Calculated properties

r²SCAN+SOC gives Br6Cs2InTl (Fm-3m) a SOC-corrected r2SCAN band gap of 1.85 eV. r²SCAN+SOC gives Cl5Li4Na (C2/m) a SOC-corrected r2SCAN band gap of 6.82 eV. r²SCAN+SOC gives Cl4CsI (C2/c) a SOC-corrected r2SCAN band gap of 2.56 eV. r²SCAN+SOC predicts that C6H8CaN2O8S2 (P-1) has a SOC-corrected r2SCAN band gap of 2.85 eV. r²SCAN+SOC predicts that AgCl8Ga2Tl (R-3) has a SOC-corrected r2SCAN band gap of 3.69 eV. r²SCAN+SOC gives Rb4SnSiS6 (Cm) a SOC-corrected r2SCAN band gap of 2.79 eV. r²SCAN+SOC predicts that Ba5P6Sn2 (Pbam) has a SOC-corrected r2SCAN band gap of 0.46 eV. r²SCAN+SOC gives cotunnite (Cl2Pb) a SOC-corrected r2SCAN band gap of 3.58 eV. In experiments on it, the band gap is 4.86 eV (orthorhombic, 5 K, from n=1 and n=2 excitons, assumed hydrogenic, exciton series). r²SCAN+SOC gives Cs3Mo2NaO8 (P-3m1) a SOC-corrected r2SCAN band gap of 4.99 eV. r²SCAN+SOC predicts that Sr2ThH8 (Immm) has a SOC-corrected r2SCAN band gap of 2.09 eV.